DFT-HSE06 run on Bi2Si3O9 (space group P63/m), interstitial Bi (remark: further charges may be stable) finished: (+3/+2) charge transition level above the VBM = 2.58 eV, (+3/+2) charge transition level below the CBM = 2.51 eV, (+2/+1) charge transition level above the VBM = 3.11 eV, (+2/+1) charge transition level below the CBM = 1.98 eV, (+1/-1) charge transition level above the VBM = 3.69 eV, (+1/-1) charge transition level below the CBM = 1.40 eV
r2SCAN+rVV10 run on K3As2Br6Cl3 (space group P-3m1, no. 164) finished: magnitude of the Br quadrupole coupling constant = 300 MHz, highest nuclear quadrupole resonance frequency of bromine = 150 MHz, V_zz(Cl) = 13.2 ×10²¹ V/m², EFG asymmetry (Cl) = 0.04, magnitude of the Cl quadrupole coupling constant = 26.0 MHz, highest nuclear quadrupole resonance frequency of chlorine = 13.0 MHz